Simulation summary

platinum disulfide [Fd-3m, cubic] | r2SCAN with spin-orbit coupling | spin splitting at the top of the valence band with the r2SCAN meta-GGA: 0.000 meV | coefficient of the k-linear term in the valence-band-edge spin splitting calculated with r2SCAN: 0.00 eV Å | Rashba contribution to the spin texture at the valence band edge (r2SCAN): 0.00 % | r2SCAN spin splitting at the conduction band minimum: 0.000 meV | r²SCAN linear spin-splitting constant α_CBM: 0.00 eV Å